Calculated properties

crystal  space group  system  functional  result
monolayer MoTe2 on a Cr(110) electrode  -  -  r2SCAN+rVV10  work of adhesion W_adh for rigid separation 1.654 J/m²; interfacial separation d_int 2.459 angstrom; work function Φ of the contact 4.916 eV; vacuum level with the sheet relative to that without it -0.584 eV
Li2TlPS4  I-42m  -  r2SCAN  m* of holes parallel to the (001) plane 0.45 mₑ; effective mass of holes in the c direction 1.7 mₑ
FeNiPt2  P4/mmm  -  r2SCAN  imaginary part of the interband dielectric function at 3 eV 17; imaginary part of the interband dielectric function at 5 eV 6.3
Tl2CrUS4  P2/m  -  HSE06  calculated energy band gap 0.07 eV
Ba2MgZrSe5 (barium magnesium zirconium selenide)  Cmc21  -  r2SCAN+rVV10  one-dimensional r.m.s. amplitude of vibration of barium atoms at 298 K 0.111 angstrom; one-dimensional r.m.s. amplitude of vibration of magnesium atoms at 298 K 0.123 angstrom; one-dimensional r.m.s. amplitude of vibration of zirconium atoms at 298 K 0.110 angstrom; one-dimensional r.m.s. amplitude of vibration of selenium atoms at 298 K 0.103 angstrom
Li2CuAsO4  Pmn21  -  r2SCAN  effective mass of holes in the c direction 4.4 mₑ; hole mass along the a-axis 11 mₑ; b-axis hole effective mass 19 mₑ
Al5P4Sb (010) surface  Cm  5.9 Å film  PET-OMat-S (machine-learned potential)  surface energy σ 0.79 J/m²
Zn2FeWO6 (zinc iron tungsten oxide)  P1  -  r2SCAN+U shifted to the HSE06 gap  principal refractive index at 589 nm (49° from b) 2.37; refractive index at 589 nm in a direction 21° from the a axis 2.52; RI at 589 nm (43° from the c axis) 2.59